Calculations on AgAlSe2O8 (C2/m) with DFT (PBEsol) yield an E_form of -1.1 eV per atom.
Calculations on BiZn₂O₂(PO₄) (Pnma, orthorhombic) with DFT (r2SCAN) yield a static dielectric constant of 14.
Calculations on Hᵢ in barium tin niobium oxide (Ba₆SnNb₄O₁₈) (R-3m, rhombohedral) with r²SCAN with HSE06 band edges yield a zero-phonon line (ZPL) for hole capture at q = 0 of 3.98 eV, a relaxation energy for hole capture in charge state 0 of 0.56 eV, an avg. phonon energy (h⁺ capture at q = 0) of 86 meV, a lower-bound Huang-Rhys factor for capture of a hole by the defect with charge 0 of 6.5, a classical barrier for nonradiative hole capture in charge state 0 of 5.26 eV and an emission peak energy for radiative hole capture in charge state 0 of 3.43 eV.
Calculations on sodium actinium niobium oxide (NaAc₂NbO₆) (P2₁/c, monoclinic) with DFT (r2SCAN) yield a NN Nb–O separation of 1.99 Å, a NN Na–O separation of 2.32 Å and a NN Ac–O separation of 2.48 Å.
Calculations on LaMnGa₃ intermetallic (I-4m2, tetragonal) with DFT (r2SCAN) yield an unscreened intraband plasma energy of 3.63 eV, a minimum unscreened plasma energy over polarizations of 3.50 eV, a lowest plasmon excitation energy of 13.73 eV, an α_s (opaque sample) of 45 %, a T_lum (film thickness 10 nm) of 21 % and a hyperbolic spectral bandwidth Δ(ħω) of 0.00 eV.
Calculations on YCuAl intermetallic (P-62m, hexagonal) with DFT (r2SCAN) yield a ρλ along the worst axis of 18.2 ×10⁻¹⁶ Ω m².
With r²SCAN+U, we obtain for TlPuO4 (P21/c) an energy above the ground-state hull of 212 meV per atom and a volumetric mass density of 8.46 g cm⁻³.
Calculations on Cu4SiP8 (I41/a) with DFT (r2SCAN) yield a mean force-constant self-term for Cu of 86 N/m, a mean force-constant self-term for Si of 251 N/m and a mean force-constant self-term for P of 215 N/m.
Calculations on InCrS3 (P21/m) with r²SCAN+rVV10 yield an absolute value of eQV_zz/h at the chromium nucleus of 2.46 MHz and a highest pure quadrupole resonance frequency of chromium of 1.40 MHz.
Calculations on B2Cl4 (Pbca) with r²SCAN+rVV10 shifted to the HSE06 gap yield a refractive index extrapolated to infinite wavelength of 1.75, an ion-clamped dielectric constant of 3.05, an index of refraction n for 589 nm light of 1.78, an optical birefringence (λ → ∞) of 0.146, a birefringence Δn at 589 nm of 0.153 and an Abbe number of 28.
With DFT (r2SCAN), we obtain for Ru5Rh (Amm2) a free-carrier plasma frequency of 6.92 eV, a root mean square (RMS) electron velocity on the Fermi surface of 5.79 ×10⁵ m/s, an electrical resistivity times electron MFP of 6.32 ×10⁻¹⁶ Ω m², a lowest free-carrier plasma energy of 5.80 eV, a Drude plasma energy (maximum over directions) of 7.77 eV and a ρλ product along the best axis of 5.27 ×10⁻¹⁶ Ω m².
With r²SCAN+rVV10, we obtain for AlNbMoO7 (Cm) (no spin) a volume per atom of 12 Å3/atom.
Calculations on GaAlNP (R3m, rhombohedral) with PET-OMAD-S (machine-learned potential) yield a second-order elastic constant C44 of 49.77 GPa, a Voigt-Reuss-Hill Poisson ratio ν_VRH of 0.292, a Vickers hardness H_V from an empirical formula of 8.124 GPa, a longitudinal wave velocity of the polycrystalline aggregate of 6.880 km s⁻¹, a transverse elastic wave velocity in the polycrystal of 3.731 km s⁻¹ and a θ_D from elastic constants of 500.1 K.
Calculations on Ba3Bi2RuO9 (P-1) with DFT (r2SCAN) yield an electron density-of-states effective mass of 1.5 m0, an effective conduction band density of states (300 K) of 4.5e+19 cm⁻³, an energy offset of the next same-spin conduction band of 0.29 eV, an effective mass of a hole (m*_h) of 0.44 m0, a DOS effective mass m*_DOS (holes) of 0.85 m0 and a VB effective density of states at 300 K of 2e+19 cm⁻³.
Calculations on C13H13NO5 (Pc) with r²SCAN+rVV10 yield a NN H–O separation of 0.97 Å, a NN C–H separation of 1.08 Å, a NN C–O separation of 1.22 Å, a NN C–N separation of 1.33 Å and a C–C nearest-neighbor distance of 1.36 Å.
Calculations on francium americium chloride (FrAmCl₃) (I4/mcm, tetragonal) with r²SCAN+rVV10 yield a VB effective density of states at 300 K of 1.9e+20 cm⁻³ and an energy separation to the next valence band of the same spin of 0.00 eV.